Computed values

formula	space group	system	method	average electron effective mass [m₀]
Mg4CdZnS6	P2/m	external pressure of 2 GPa	TASK	0.37
RbKGa3	I4/mmm	-	r2SCAN	0.30
CaAl2As2	R-3m	-	HSE06	0.33
C5H6ClN3	P2_1/c	-	r2SCAN+rVV10	3.80
C13H16O2	P-1	-	r2SCAN+rVV10	16.00
Ca3SbP	C2/m	-	r2SCAN+rVV10	0.59
NaYSn2O6	P4/mmm	-	r2SCAN	0.26
C12H14O7	P2_1	-	r2SCAN+rVV10	30.00